Calculations on Fe₄MnCaO₈ (R3m) with r2SCAN+U, by a search for non-collinear orders yield a net moment with spins free to turn of 0.00 μB per formula unit.

Calculations on ReW₂CrSrNa₃O₁₂ (P2/c) with r2SCAN+U, by a search for non-collinear orders yield a net moment with spins free to turn of 1.43 μB per formula unit.